Calculated properties

Formula & Space group & Theory & Result \\
\hline
NaNiMnTe3 & P21/m & r²SCAN & resistivity times mean free path along worst axis 110 ×10⁻¹⁶ Ω m²; spin polarisation of current 30 % \\
monoclinic HfCo3P2 & C2/m, No. 12 & r²SCAN & resistivity times mean free path along worst axis 69.8 ×10⁻¹⁶ Ω m²; spin polarisation of current -11 % \\
orthorhombic Mg2Pd8Sb & Immm, No. 71 & r²SCAN & resistivity times mean free path along worst axis 20.2 ×10⁻¹⁶ Ω m² \\
monoclinic La3Zn4Sn4 & C2/m, No. 12 & r²SCAN & resistivity times mean free path along worst axis 44.4 ×10⁻¹⁶ Ω m² \\
La2MgGa7 & P-4m2 & r²SCAN & resistivity times mean free path along worst axis 17.6 ×10⁻¹⁶ Ω m² \\
orthorhombic Pd3AuSn2 & Pmc2_1, No. 26 & r²SCAN & resistivity times mean free path along worst axis 16.9 ×10⁻¹⁶ Ω m² \\
tetragonal Ca2NiCu3Sb4 & P-4m2, No. 115 & r²SCAN & resistivity times mean free path along worst axis 28.4 ×10⁻¹⁶ Ω m² \\
tetragonal Sr2Ag3ZnGe4 & P-4m2, No. 115 & r²SCAN & resistivity times mean free path along worst axis 33.4 ×10⁻¹⁶ Ω m² \\
hexagonal SrIr3Al2 & P6/mmm, No. 191 & r²SCAN & resistivity times mean free path along worst axis 20.0 ×10⁻¹⁶ Ω m² \\
orthorhombic Hf2PdZn3 & Fmmm, No. 69 & r²SCAN & resistivity times mean free path along worst axis 21.9 ×10⁻¹⁶ Ω m² \\
Ba4AgGa3 & Pmm2 & r²SCAN & resistivity times mean free path along worst axis 65.5 ×10⁻¹⁶ Ω m²; spin polarisation of current -5 % \\
Co2Pd & Pnma & r²SCAN & resistivity times mean free path along worst axis 13.1 ×10⁻¹⁶ Ω m²; spin polarisation of current 79 % \\